Mg3Pd12Sc in P4/mmm; r2SCAN; E_f: -0.56 eV/atom
Cr2GaV3 in P4/mmm, (101) surface plane, top layer VCr, then VGa; r2SCAN; surface energy γ: 2.42 J/m2
Pd5Re in Cmmm; r2SCAN; V/N: 14.7 Å3/atom
AgLaSSrTe2 in Cmcm; r2SCAN+SOC; S_a (undoped, 900 K): -55 uV/K; undoped b-axis Seebeck coefficient at 600 K: 102 uV/K; undoped b-axis Seebeck coefficient at 900 K: 101 uV/K; Seebeck coefficient along c at zero doping and T = 600 K: -400 uV/K; Seebeck coefficient along c at zero doping and T = 900 K: -356 uV/K